According to r²SCAN, pseudowollastonite (calcium metasilicate) (space group C2/c) has an electron effective mass of 0.49 m_e.

At the r2SCAN+rVV10 level, Ac1 I1 Tl1 (space group P-3m1) shows an electron effective mass of 0.60 m_e.

At the r2SCAN+U level, LiScVO4 (space group Imma) shows an electron effective mass of 1.70 m_e.

According to GLLB-SC, Hf1 Pt1 S8 Sn2 (space group C2/m) has an electron effective mass of 0.43 m_e.

According to r²SCAN, Mn1 Se4 Te1 Zn4 (space group I-4) has an electron effective mass of 0.12 m_e.

At the r2SCAN+rVV10 level, Br6 Cu1 Rb1 Y1 (space group P1) shows an electron effective mass of 21.00 m_e.

According to PBEsol, F2 Se1 Th1 (space group Pmmn) (remark: doubtful: two programs disagree under PBEsol) has an electron effective mass of 2.45 m_e.

At the HSE06+D3(BJ) level, C₅H₆IN₃O₂ (space group P2₁2₁2₁) shows an electron effective mass of 4.77 m_e.

At the LDA level, In3 S6 Sc2 Y1 (space group C2/m) (remark: doubtful) shows an electron effective mass of 1.01 m_e.

At the r²SCAN level, Ba2 Cu2 Hf1 S2 Se3 (space group C2/m) shows an electron effective mass of 0.42 m_e.

According to r²SCAN, Ba2SrCaTe4 (space group Cmmm) (remark: doubtful) has an electron effective mass of 0.38 m_e.

At the r2SCAN+rVV10 level, Ga2 Mg1 Te4 (space group I-4) shows an electron effective mass of 0.45 m_e.

According to r²SCAN, Ba3 Cd1 O9 Re2 (space group P-3m1) has an electron effective mass of 1.70 m_e.

According to r²SCAN, Ba1 Ca1 S3 Zn1 (space group Cmcm) has an electron effective mass of 0.48 m_e.

According to r2SCAN+rVV10, Sn2Sb2Te4S (space group P-3m1) has an electron effective mass of 0.17 m_e.

At the PBEsol level, Cd1 I6 In1 Tl1 (space group P312) shows an electron effective mass of 0.65 m_e.

According to r²SCAN, K₂CdCr₂O₈·2H₂O (space group P-1) has an electron effective mass of 4.80 m_e.

According to r2SCAN+rVV10, C₂₁H₁₆ClNO (space group P-1) has an electron effective mass of 7.10 m_e.

According to r2SCAN+rVV10, Au2 Na2 Te4 U1 (space group C2/m) has an electron effective mass of 3.50 m_e.

At the r2SCAN+rVV10 level, C₈H₁₂N₂O₈Zn (space group P2₁/c) shows an electron effective mass of 17.00 m_e.

At the PBEsol level, Cd5 Mg1 Se4 Te2 (space group P31m) shows an electron effective mass of 0.08 m_e.

According to TM, Ba2 O4 Pb1 Sr1 (space group P4/mmm) has an electron effective mass of 0.58 m_e.

According to GLLB-SC, strontium trisulfide (space group Aea2) has an electron effective mass of 0.85 m_e.

According to r2SCAN+U+rVV10, Cd1 Cl8 Mn2 Sn1 (space group P2/m) has an electron effective mass of 2.10 m_e.

According to r²SCAN, Lu1 O14 P5 (space group C2/c) has an electron effective mass of 0.54 m_e.

At the HSE06 with spin–orbit coupling level, Hg4 Mg1 Se5 (space group I-4m2) shows an electron effective mass of 0.05 m_e.

At the r²SCAN level, Fr1 O2 Sm1 (space group R-3m) shows an electron effective mass of 0.44 m_e.

At the GAM level, Ge1 Si11 (space group C2) (remark: doubtful) shows an electron effective mass of 0.23 m_e.

At the r2SCAN+U level, O8 Pa1 Ru1 V2 (space group Cmmm) shows an electron effective mass of 8.10 m_e.

According to r2SCAN+D3(BJ), F3 H3 Mo1 (space group R3m) has an electron effective mass of 2.89 m_e.

At the rev-vdW-DF2 level, As2 Br2 Mo1 W1 (space group P3m1) ((0001)-plane biaxial strain: +2%, cell clamped out of plane) shows an electron effective mass of 0.54 m_e.

According to r2SCAN+rVV10, Cl8 Cs3 K1 Mg2 (space group P-3m1) has an electron effective mass of 0.44 m_e.